{"compound": "anti-ReO3-type sodium nitride", "method": "DFT-HSE06", "electronic density of states near the Fermi level (within about 0.4 eV) [states/eV per atom]": 0.594}